Simulation summary

amorphous 60.7HfO₂-27SiO₂-12.4Ta₂O₅ (mol%) by r2SCAN with HSE06's shift (remark: a learned potential made the glass) -> computed Tauc gap 5.079 eV, refractive index at 633 nm 1.937